Calculated properties

| compound | symmetry | system | theory | volume [Å³ per atom] |
|---|---|---|---|---|
| FePdPt2Ni4 | P-4m2 | at 6 GPa | CHGNet 0.3.0 (machine-learned potential) | 12 |